crystal	space group	functional	result
Fe₃H₉S₂O₁₅	P1	r²SCAN+U+rVV10	unit cell volume (Z = 1) 259.3 Å³; volume per atom 8.940 Å³
perovskite CoKF₃	-	LAK	unit cell volume (5 atoms) 67.50 Å³
Ru₆Ta₅Li	Immm	r2SCAN	conventional cell volume 364.3 Å³; number of formula units Z 2
GdNi4Al	Cmmm	r2SCAN	volume of the conventional unit cell 167.4 Å³; number of atoms in the cell 12